{"formula": "TaRhAu", "sg": "I4mm", "xc": "revTPSS", "density of states within about 0.2 eV of the Fermi level [states/eV per atom]": 0.593, "mean Fermi velocity [10⁵ m/s]": 3.521}
{"formula": "Cd4MgO5", "sg": "No. 87", "case": "biaxial ε_∥ = +1%, (100) plane", "xc": "DFT (PBEsol)", "lowest optical phonon at the zone centre (negative if imaginary) [cm⁻¹]": 74.63}
{"formula": "defect chalcopyrite Al2HgSe4", "xc": "r2SCAN meta-GGA", "mean on site force constant (Hg) [N/m]": 68, "mean on site force constant (Al) [N/m]": 169, "mean on site force constant (Se) [N/m]": 129}
{"formula": "FeSm2LiO6", "sg": "No. 148", "xc": "r²SCAN+U", "nearest neighbours (Fe–O) [Å]": 1.84, "nearest neighbours (Li–O) [Å]": 2.00, "nearest neighbours (Sm–O) [Å]": 2.32}
{"formula": "C4H20MnN4O18V6", "sg": "P-1", "xc": "r²SCAN + spin-orbit coupling", "magnetic anisotropy constant [MJ/m³]": 0.014, "magnetic anisotropy energy [meV per magnetic atom]": 0.044, "spin magnetisation [T]": 0.11}
{"formula": "Zn3Mg2SeS4", "sg": "No. 119", "xc": "Boltzmann equation in r²SCAN", "ratio of the best direction's lattice thermal conductivity to the worst's at 300 K by the Boltzmann equation in r2SCAN": 1.79, "lattice thermal conductivity in its worst direction at 300 K by the Boltzmann equation in r2SCAN [W/(m K)]": 8.68, "mean width of the phonons, as a share of their frequency, in r2SCAN at 300 K [%]": 1.3, "mean lattice thermal conductivity at 300 K by the Boltzmann equation in r2SCAN [W/(m K)]": 13.28}
{"formula": "Ru2PtO6", "sg": "No. 164", "xc": "r2SCAN meta-GGA", "energy above hull [meV/atom]": 95, "cohesive energy [eV/atom]": 4.85, "density [g/cm³]": 8.25, "formation energy with spin-orbit coupling [eV/atom]": -0.933}
{"formula": "Yb2C3N6", "sg": "No. 167", "xc": "r2SCAN meta-GGA", "electron mass (in the ab plane) [m_e]": 38, "electron mass (along c) [m_e]": 19}
{"formula": "SnSe", "sg": "Pmn21", "measured": "SnSe (Pnma): density = 6.179 g/cm³, cohesive energy = 619 kJ/mol (heats of formation)", "xc": "r2SCAN meta-GGA", "density [g/cm³]": 5.55, "energy above competing phases [meV/atom]": 39, "cohesive energy [eV/atom]": 3.31}
{"formula": "NbCu2O4F", "sg": "No. 14", "xc": "r²SCAN+U+rVV10", "density [g/cm³]": 5.38, "energy above competing phases [meV/atom]": 13}
{"formula": "HgCdMgTe3", "sg": "No. 20", "xc": "DFT (PBEsol)", "remark": "doubtful", "static dielectric constant": 14}
{"formula": "GaCr5", "sg": "No. 164", "case": "(11-21) surface plane", "xc": "r2SCAN meta-GGA", "surface energy [J/m²]": 2.4}
{"formula": "orthorhombic CrLuO3", "case": "temperature: 600 K", "xc": "r²SCAN+U", "lattice thermal conductivity [W/(m K)]": 3.8, "isotopically pure lattice thermal conductivity [W/(m K)]": 3.8, "lattice thermal conductivity in 100 nm grains [W/(m K)]": 2.8, "lattice thermal diffusivity [mm²/s]": 1.1, "isochoric heat capacity [MJ/(m³ K)]": 3.60, "heat capacity weighted anharmonic linewidth percent of frequency": 3.4}
{"formula": "PdRb2Br3Cl", "sg": "No. 38", "xc": "HSE06 hybrid DFT", "theoretical band gap [eV]": 2.7}
{"formula": "GaZnFrF6", "sg": "No. 74", "xc": "r2SCAN meta-GGA", "energy above hull [meV/atom]": 0.0, "density [g/cm³]": 5.64, "formation energy with spin-orbit coupling [eV/atom]": -2.897}
{"formula": "Pt4ZrSc3", "sg": "No. 139", "xc": "r2SCAN meta-GGA", "volume [Å³ per atom]": 18}
{"formula": "V2Se3", "sg": "C2/m", "xc": "r²SCAN+D3(BJ)", "remark": "doubtful: the average over energy may be far from the value at the Fermi level itself, and can even change the other way", "density of states within about 0.2 eV of the Fermi level [states/eV per atom]": 0.367}
{"formula": "junction between GaSb and Al0.375Ga0.625Sb (substrate: GaSb(110))", "xc": "HSE06 + spin-orbit coupling", "electron barrier from the first layer into the second [eV]": 0.300, "hole barrier from the first layer into the second [eV]": 0.155, "theoretical first layer's gap [eV]": 0.593, "theoretical second layer's gap [eV]": 1.047}
{"formula": "AcSeF", "sg": "P63/mmc", "xc": "HSE06 hybrid DFT", "theoretical least direct gap [eV]": 3.01, "theoretical band gap with spin-orbit coupling [eV]": 2.81, "theoretical least direct gap with spin-orbit coupling [eV]": 2.81}
{"formula": "Pt7Co5", "sg": "No. 8", "xc": "r2SCAN meta-GGA", "magnetic moment [μB per atom]": 1.0}
{"formula": "Mn8Co2PtFe", "sg": "No. 6", "xc": "MACE-MPA-0 (machine-learned potential)", "volume [Å³ per atom]": 12}
{"formula": "CaBa4B3N6", "sg": "No. 229", "xc": "r2SCAN meta-GGA", "volume [Å³ per atom]": 18}
{"formula": "FeTmO3", "sg": "No. 62", "case": "temperature: 600 K", "xc": "r²SCAN+U", "median free path (heat carriers) [nm]": 15, "median speed (heat carriers) [km/s]": 2.9, "median lifetime (heat carriers) [ps]": 5.6}
{"formula": "MoHf5", "sg": "No. 65", "case": "in the Ta5Mo lattice", "xc": "r2SCAN meta-GGA", "lowest optical phonon at the zone centre (negative if imaginary) [cm⁻¹]": 39.85}
{"formula": "Ag4SiO4", "sg": "P42/n", "case": "N on O's site", "xc": "r²SCAN with HSE06 band edges", "remark": "further charges may be stable", "zero phonon line (hole capture at charge -1) [eV]": 1.29, "relaxation energy (hole capture at charge -1) [eV]": 0.31, "mean phonon energy (hole capture at charge -1) [meV]": 50, "classical barrier to nonradiative capture (hole capture at charge -1) [eV]": 0.77, "emission peak if radiative (hole capture at charge -1) [eV]": 0.98, "emission width at 300 K (hole capture at charge -1) [eV]": 0.34}
{"formula": "CuNi2Ti3P6O24", "sg": "No. 1", "xc": "r²SCAN+U", "bulk modulus [GPa]": 139}
{"formula": "RhLiCu4", "sg": "F-43m", "xc": "vdW-DF-cx", "volume [Å³ per atom]": 13}
{"formula": "TaMg2O3", "sg": "No. 164", "xc": "r²SCAN-L", "volume [Å³ per atom]": 10}
{"formula": "junction between Ge and Si0.625Ge0.375 (substrate: Si0.625Ge0.375(001))", "xc": "HSE06 + spin-orbit coupling", "electron barrier from the first layer into the second [eV]": -0.313, "hole barrier from the first layer into the second [eV]": 0.655, "theoretical first layer's gap [eV]": 0.649, "theoretical second layer's gap [eV]": 0.990}
{"formula": "SnCaTe2", "sg": "No. 166", "xc": "r²SCAN+rVV10", "volume [Å³ per atom]": 32}
{"formula": "Sn4Ag3Cu3Si6P12", "sg": "No. 5", "xc": "HSE06 hybrid DFT", "formation energy [eV per atom]": -0.2}
{"formula": "Ga2K2As2O7", "sg": "No. 164", "xc": "r2SCAN meta-GGA", "electron density of states mass [m_e]": 3.0, "effective density of conduction states at 300 K [per cm³]": 1.3e+20, "distance to the next conduction band [eV]": 0.69, "hole mass [m_e]": 4.4, "hole density of states mass [m_e]": 12, "effective density of valence states at 300 K [per cm³]": 9.9e+20}